Computed values

* cubic InCo₄Ti [No. 216]: r²SCAN mean Bader basin volume (Ti) 10.5 Å³, mean Bader basin volume (Co) 12.9 Å³, mean Bader basin volume (In) 16.8 Å³
* ScHfCu4 [P4/mmm]: r²SCAN mean Bader basin volume (Sc) 10.7 Å³, mean Bader basin volume (Hf) 14.1 Å³, mean Bader basin volume (Cu) 16.1 Å³